DFT results

1. NiAs-type TiAs: MACE-MPA-0 (machine-learned potential) cell volume V 72.34 Å³, number of atoms in the cell 4, volume per atom 18.08 Å³
2. Mn2Sn3O8 (C2/m): r2SCAN+U conventional cell volume (Z = 2) 338.3 Å³
3. Zn3MgSe3Te (P3m1, #156): PET-OMAD-S (machine-learned potential) unit-cell volume 197.8 Å³, number of atoms in the cell 8, volume per atom 24.72 Å³
4. Mg2VO3 (P-3m1): r2SCAN (remark: doubtful: a missing or small moment may come from starting with too little spin, or none) unit-cell volume (Z = 1) 54.19 Å³